Ca₂FeNbO₆ [No. 123] by r2SCAN (remark: another spin order may be lower) -> magnetic moment 4.37 μB per formula unit
double perovskite Ca₂InO₆Os by r2SCAN -> net magnetic moment 0.00 μB per formula unit
GdO₁₆RbSn₁₂Sr₂ [No. 143] by r2SCAN (remark: the magnetic order is undecided) -> net magnetic moment 7.00 μB/formula unit
MnGa2S4 [I-4] by r2SCAN+SOC (remark: other calculations of this phase find no net moment) -> M_tot 5.00 μB per formula unit
BBeHf₂Zn [No. 38] by r2SCAN -> total spin moment per formula unit 0.00 μB
La2CrRuO6 [P21/c] by r2SCAN -> M_tot 2.0 μB per formula unit
Fe2Pt6CuAg [Cm] by PBEsol+SOC (remark: another spin order may be lower) -> total magnetic moment 7.56 μB per formula unit
Ag₂Bi₂CaMg [No. 11] by r2SCAN+rVV10 -> magnetic moment 0.00 μB/formula unit
SrGdMo2O6 [P21] by r2SCAN+U -> total magnetic moment 0.00 μB/formula unit
P₂Th [No. 11] by r2SCAN+rVV10 -> net magnetic moment 0.00 μB/formula unit
AlCoRh [No. 156] by AM05 (remark: another spin order may be lower) -> magnetic moment 1.00 μB per formula unit
AlCo₃Cu₃ [No. 8] by v2-sregTM (remark: another spin order may be lower) -> magnetic moment 5.05 μB/formula unit
Ca₄O₆Ru [No. 167] by r2SCAN -> magnetic moment 0.00 μB/formula unit
Cu₂GeNa₄S₂Sb [No. 139] by vdW-DF3-opt2 -> net magnetic moment 0.00 μB/formula unit
C₃Nb₄Zn [No. 166] by r2SCAN -> total spin moment 0.00 μB/formula unit
Ac₂NaRuSe₆ [No. 225] by HSE12s (remark: not the ground state) -> magnetic moment 2.99 μB per formula unit
Ac₄Mn₂NiO₁₂Pd [No. 148] by r2SCAN+U -> total spin moment per formula unit 10.0 μB
CaH₆IrRb [No. 216] by PBEsol -> magnetic moment 0.00 μB per formula unit
CoGaMn₂ [No. 216] by WC (remark: doubtful: the run may have ended in a false, metastable or unconverged electronic or spin state) -> magnetic moment per formula unit 7.20 μB
Fe2Ni3Ge [P-3m1] by MS1 (remark: doubtful: the cells may differ in a second way, such as a distortion that only some of them made, so their differences needn't come from the stated change; another spin order may be lower) -> total magnetic moment 7.05 μB per formula unit
Al₂CoPt₂Ti [No. 38] by PBE -> magnetic moment 0.13 μB/formula unit
PaRu₃ [No. 221] by r2SCAN -> total magnetic moment 0.00 μB per formula unit
NiMn3S6 [C2/m] by r2SCAN -> magnetic moment per formula unit 9.0 μB
Cl₃Cs₂Rb [No. 71] by r2SCAN+rVV10 -> net moment 0.00 μB/formula unit
B₂FeRe [No. 38] by SCAN (remark: another spin order may be lower) -> magnetic moment 2.15 μB/formula unit
FLi₄N [No. 15] by r2SCAN -> net moment per formula unit 0.00 μB
EuLi₂O₄Si [No. 121] by r2SCAN+rVV10 -> total magnetic moment 7.00 μB/formula unit
MnScSi [No. 189] by SCAN -> magnetic moment 0.00 μB per formula unit
CaN₂W [No. 194] by r2SCAN -> total spin moment per formula unit 0.00 μB
C₂Mg₃N₁₀Zr₉ [No. 65] by r2SCAN -> magnetic moment 0.00 μB per formula unit
Nb₃O₂₄P₆W [No. 146] by r2SCAN+rVV10 -> magnetic moment 3.00 μB per formula unit
O₄RuV [No. 109] by r2SCAN+U -> total spin moment 1.06 μB/formula unit